Computed values

## La₃InTe₂ in Immm
r²SCAN results
unit cell volume: 418.6 Å³
number of atoms in the cell: 12

## B2 TiOs in Pm-3m
SevenNet-0 (machine-learned potential) results
cell volume (2 atoms): 29.73 Å³

## In₂Al₂NAs₃ in P-4m2
GGA-PBEsol results
unit cell volume: 175.8 Å³
number of atoms in the cell: 8

## WPbO₄ in P2₁3
PET-OMat-S (machine-learned potential) results
cell volume: 446.3 Å³
number of atoms in the cell: 24

## barium stannate (BaSnO₃) in P2₁/c
r²SCAN results
volume of the unit cell: 302.8 Å³
number of formula units Z: 4

## ZrHfO₄ in Cmmm
PET-MAD-S 1.6 (machine-learned potential) results
cell volume V: 152.4 Å³
number of formula units Z: 2

## WP₄ in C2/m
DFT-LDA results
unit cell volume: 159.8 Å³
number of formula units Z: 2

## Li₂ZnGeS₄ in C2
GGA-PBEsol results
unit cell volume: 314.5 Å³
number of formula units Z: 2

## Ba₃Mg₂Zn in P4/mmm
GGA-PBEsol results
cell volume V (6 atoms): 218.4 Å³

## cubic sodium magnesium fluoride
GGA-PBEsol results
unit-cell volume: 59.71 Å³
number of atoms in the cell: 5

## In₂Al₆As₆BiSb in Cm
GGA-PBEsol results
unit cell volume: 832.4 Å³
number of formula units Z: 2

## Cs₃La₂AuS₄ in P2₁/m
r2SCANh results
unit cell volume: 696.0 Å³
number of formula units Z: 2

## CeAg2SnBr8 in P2/m
r2SCAN+rVV10 results
conventional cell volume: 372.8 Å³
number of atoms in the cell: 12

## cadmium oxide (CdO) in P6₃/m
GGA-PBEsol results
unit cell volume (12 atoms): 233.3 Å³
volume per atom: 19.44 Å³

## BaAl₂ in Fd-3m
PET-OMat-S (machine-learned potential) results
conventional cell volume: 622.9 Å³
number of formula units Z: 8

## Hf₂MoTl in P4/mmm
r²SCAN results
volume of the unit cell: 80.80 Å³
number of formula units Z: 1

## AgRu in P4/mmm
MS2 results
remark: doubtful
cell volume: 30.32 Å³
number of atoms in the cell: 2

## Cd₈S₂Se₃Te₃ in Pm
Stillinger-Weber (force field) results
unit cell volume: 466.4 Å³
number of atoms in the cell: 16

## InB₂N₃ in P-6m2
PBE+D3(BJ) results
volume of the conventional unit cell: 139.7 Å³
number of atoms in the cell: 12

## CoAuInSb in P2/m
r²SCAN results
cell volume V: 157.9 Å³
number of atoms in the cell: 8

## Li₂PtGa in F-43m
GGA-PBEsol results
cell volume V: 218.2 Å³
number of atoms in the cell: 16

## SrCaTi₂O₆ in Cmcm
HSE results
unit-cell volume: 458.4 Å³
number of formula units Z: 4
volume per atom: 11.46 Å³

## MnNiO2 in I41/amd
MACE-MPA-0 (machine-learned potential) results
volume of the conventional unit cell: 169.8 Å³
number of formula units Z: 4

## Ag6Au3Cd2 in P-1
r²SCAN results
unit cell volume (11 atoms): 195.7 Å³